Simulation summary

Co₄Rh₇RuMo₄ (Fmm2, no. 42); HSE06 hybrid DFT; formation enthalpy: 0.1 eV per atom
BiRbGeO₄ (P2₁/m, no. 11); r2SCAN meta-GGA; rubidium electric field gradient (Vzz): -3.10 ×10²¹ V/m²; (Vxx − Vyy)/Vzz at the Rb site: 0.77; Rb quadrupolar coupling constant CQ (absolute value): 10.0 MHz; max. NQR freq. (Rb): 5.48 MHz; bismuth electric field gradient (Vzz): -41.8 ×10²¹ V/m²; (Vxx − Vyy)/Vzz at the Bi site: 0.06
Bi₂La₄S₉ (Pnma, no. 62), tin on the bismuth site, on the 4c site with fractional coordinates (0.43, 0.25, 0.44); r2SCAN+rVV10 with HSE06 band edges; emission FWHM at room temperature for electron capture in charge state 0: 0.32 eV
tellurantimony (antimony telluride); GGA-PBE; formation enthalpy: -0.1 eV per atom; vs measured: formation enthalpy = -56.5 kJ/mol (rhombohedral, 298 K)
BaCa2MgSe4 (Cmcm); r2SCAN+rVV10; CBM effective mass: 0.46 m_e
NaAlH4 (Cmcm); PET-OMat-S (machine-learned potential); formation enthalpy: -0.2 eV per atom; vs measured: NaAlH4 (I41/a): formation enthalpy = -115.5 kJ/mol (298 K)
Tl2SeBr2Cl4 (I4/m); r2SCAN+rVV10 shifted to the HSE06 gap; RI (long-wavelength limit): 2.41; optical dielectric constant: 5.81; index of refraction at 589 nm: 2.62; double refraction at long wavelengths: 0.157; refractive-index anisotropy at 589 nm: 0.278; Abbe value: 7.3
Ca4NPTe (Cmcm), on the lattice of Ca4NAsTe; GGA-PBEsol (remark: without LO-TO splitting); top zone-centre optical mode: 487 cm⁻¹
GaCu₆Si (P6̄m2, no. 187); r2SCAN meta-GGA; imaginary dielectric function ε2 (interband only) at 3 eV: 11; imaginary dielectric function ε2 (interband only) at 5 eV: 8.1
monoclinic ZrO2 (P21/c), Ca on Zr's site next to interstitial H; PBE0 (remark: the host may rearrange around Ca_Zr–H_i(+1)); transition level ε(+/−) measured from the VBM: 1.49 eV
Ag2Zn (C2/m); r2SCAN meta-GGA; average interband ε₂ between 800 and 2500 nm: 30
o-hafnium oxide (Pca2₁, no. 29), vacancy-magnesium pair (V_O–Mg_Hf); r2SCAN meta-GGA; transition level ε(0/−) measured from the VBM: 3.67 eV; transition level ε(−/2−) measured from the VBM: 3.82 eV; transition level ε(2−/4−) measured from the VBM: 4.88 eV
FeBi₂O₆ (P3̄, no. 147); r2SCAN+U; bulk modulus B0: 144 GPa
ZrTi3Ir4 (P4/mmm); r2SCAN meta-GGA; n(Zr 4d) per atom summed over filled states: 3.1; centroid of the occupied Zr 4d PDOS (EF = 0): -2.77 eV; n(Ti 3d) per atom summed over filled states: 2.8; centroid of the occupied Ti 3d PDOS (EF = 0): -2.77 eV; n(Ir 5d) per atom summed over filled states: 8.0; centroid of the occupied Ir 5d PDOS (EF = 0): -3.44 eV
Rb2NaGaO3 (C2/m); r2SCAN meta-GGA; formation enthalpy: -1.7 eV per atom
TiNiLa₂S₅ (Cmc2₁, no. 36); r2SCAN meta-GGA; Ni atomic magnetic moment μ(Ni): 0.30 μ_B; Ti atomic magnetic moment μ(Ti): -0.26 μ_B